Computed values

Crystal  Symmetry  Case  experiment  Functional  Remark  Result
TaVW2  F-43m, cubic  -  -  r2SCAN meta-GGA  -  reflectivity (450 nm) 54 %; reflectivity (550 nm) 55 %; reflectivity (633 nm) 53 %; reflectivity (650 nm) 53 %
VMn2Ni9  P4/mmm, tetragonal  -  -  r2SCAN meta-GGA  -  ρλ along the worst axis 200 ×10⁻¹⁶ Ω m²
BaPbLu4O8  Amm2, orthorhombic  -  -  r2SCAN meta-GGA  -  reciprocal of the direction-averaged inverse hole effective mass 2.098 mₑ; highest zone-center phonon frequency of the computed cell 581.9 1/cm
PdPtCuGe  F-43m  -  -  r2SCAN meta-GGA  -  optical dielectric constant (real part, 633 nm) -6.6; dielectric loss factor ε″ at 633 nm wavelength 10
CdSiAsP  I212121, orthorhombic  O dopant on an As site  -  r2SCAN with HSE06 band edges  -  (-/+) transition level above the valence band 1.06 eV; (-/+) transition level below the conduction band 0.79 eV
La2RhIrIn4  Amm2, orthorhombic  -  -  r2SCAN meta-GGA  -  Ir 5d electron count per atom (filled states) 8.1; iridium 5d band centre (filled states only, Fermi level at zero) -2.54 eV; In 5s electron count per atom (filled states) 1.1; indium 5s band centre (filled states only, Fermi level at zero) -6.15 eV; In 5p electron count per atom (filled states) 2.0; indium 5p band centre (filled states only, Fermi level at zero) -2.91 eV
BaSCl  C2/m  -  -  WC  -  mean atomic volume 28.5 Å3/atom
AgNi2RuO6  R3, rhombohedral  -  -  r2SCAN+U  -  E_hull 54 meV/atom; crystal density 6.58 g/cc
MgB2O4  Pbcn, orthorhombic  at T = 300 K  -  r2SCAN meta-GGA  -  κ-weighted median phonon group velocity for transport along the least conductive direction 2.3 km s⁻¹; median relaxation time of heat-carrying phonons along the lowest-κ direction 2.0 ps
InGa2B2Bi5  R3m, rhombohedral  -  -  PET-MAD-S 1.6 (machine-learned potential)  -  lowest optical phonon frequency at Γ (imaginary shown as negative) 26.49 1/cm
Na2CeAcTe4  P2/m, monoclinic  -  -  r2SCAN+rVV10  -  Te 5s electron count per atom (filled states) 1.7; centre of gravity of the occupied Te 5s states with respect to the top of the valence band -10.39 eV; Te 5p electron count per atom (filled states) 4.7; centre of gravity of the occupied Te 5p states with respect to the top of the valence band -1.99 eV
NdNi4In  F-43m, cubic  B interstitial  -  r2SCAN meta-GGA  4f moments left out  B–host binding energy for a single guest atom -0.43 eV; lattice volume expansion due to a single boron interstitial 15.6 Å³; change in the cell's net magnetic moment due to a single boron interstitial 0.00 Bohr magnetons
Ra2YAsO6  Fm-3m, cubic  -  -  r2SCAN meta-GGA  -  theoretical direct gap E_g,dir 3.910 eV
HoH2Br  R-3m  -  -  r2SCAN+rVV10 shifted to the HSE06 gap  4f levels left out  theoretical onset energy in excess of the band gap E_g 0.34 eV; direct absorption onset at α = 10 μm⁻¹ 2.73 eV; optical absorption coefficient for vertical transitions at a wavelength of 589 nm 0.00 per μm; η_max of an ideal 0.5 μm thick solar cell (direct transitions only) 7.0 %
WN  Pm-3m  -  WN (δ, WC-type, P-6m2): formation enthalpy = -24.5 kJ/mol (298 K)  r2SCAN meta-GGA  -  E_form -0.48 eV per atom
C22H14O3  Cc, monoclinic  -  -  r2SCAN+rVV10  -  mean atomic volume 9.6 Å3/atom
Ti4CP3  P63/mmc, hexagonal  -  -  DFT (PBEsol)  -  bulk elastic modulus 167 GPa
Sc5Si2Te  I4/mcm, tetragonal  -  -  r2SCAN+rVV10  -  mean atomic volume 20.5 Å3/atom
LaYNi2Si2  P-3m1  -  -  r2SCAN meta-GGA  -  La 5d contribution to N(E_F) in states per eV per La atom 0.80; La 4f contribution to N(E_F) in states per eV per La atom 0.082; Y 4d contribution to N(E_F) in states per eV per Y atom 0.55; Ni 3d contribution to N(E_F) in states per eV per Ni atom 0.78; Si 3p contribution to N(E_F) in states per eV per Si atom 0.75
Heusler ScPt2In  -  -  -  r2SCAN meta-GGA  -  total DOS at the Fermi energy calculated with SOC 0.43 per eV per atom
C14H22CuN4  P-1, triclinic  pressurized to 0.5 GPa  -  M06-SX  doubtful  reciprocal of the direction-averaged inverse hole effective mass 7.057 mₑ
Na2YReN4  I212121, orthorhombic  -  -  r2SCAN meta-GGA  -  E_form -0.78 eV per atom
ordered Sr0.75Ca0.25Cl2  I4/mmm, tetragonal  -  -  SevenNet-0 (machine-learned potential)  -  mean atomic volume 28.4 Å3/atom
PtO2  R-3m, rhombohedral  -  -  r2SCAN+rVV10  -  energy separation ΔE to the next valence band 1.17 eV
Li3AsO4  Pmn21, orthorhombic  -  density = 3.07 g/cm³ (orthorhombic, 288 K)  r2SCAN meta-GGA  -  crystal density 3.20 g/cc; E_hull (compound itself excluded from the hull) -146 meV/atom; cohesion energy 4.46 eV per atom
Ti5Zn2In  I4/mmm, tetragonal  -  -  r2SCAN meta-GGA  -  Ti 3d contribution to N(E_F) in states per eV per Ti atom 0.76; Zn 3d contribution to N(E_F) in states per eV per Zn atom 0.011; In 5s contribution to N(E_F) in states per eV per In atom 0.012; In 5p contribution to N(E_F) in states per eV per In atom 0.23
cubic BaSnO3(110) with a cubic CaTe(100) overlayer, fit 2  -  -  -  r2SCAN+rVV10  -  ideal work of separation (W_sep) 1.05 J/m2; shortest nearest-neighbour distance across the interface 2.16 Å; interface dipole Δ -0.219 eV
Y3AlSe2(001) slab  Immm, orthorhombic  19.0 Å thick  -  r2SCAN+rVV10  -  density of states within about 0.2 eV of the Fermi energy 0.234 states/eV per atom
SrLa3Mn4O12  Im-3m  -  -  r2SCAN+U  -  crystal density 6.49 g/cc
BOS  P1, triclinic  -  -  r2SCAN+rVV10  -  C44 16.0 GPa; C55 12.1 GPa; C66 10.2 GPa; C14 -5.2 GPa; C15 -3.1 GPa; C16 4.4 GPa
CaPd6Al4  P-6m2, hexagonal  -  -  r2SCAN meta-GGA  -  calcium electric field gradient (V_zz) -1.73 ×10²¹ V/m²; electric field gradient asymmetry η at the calcium nucleus 0.00; Ca quadrupolar coupling magnitude 1.71 MHz; highest NQR transition frequency for Ca 0.365 MHz
CrVF5  C2/c, monoclinic  -  -  r2SCAN+U  -  V quadrupolar coupling magnitude 8.85 MHz; highest NQR transition frequency for V 1.89 MHz